| crystal | symmetry | theory | conventional cell volume (10 atoms) [Å³] |
|---|---|---|---|
| CsNaTa2O6 | P4/mmm, no. 123 | GGA-PBE | 133.8 |